crystal, space group, system, theory, surface formation energy [J m⁻²]
tetragonal SrNi2As2(101) slab, No. 139, 3.8 Å film, PBEsol, 0.9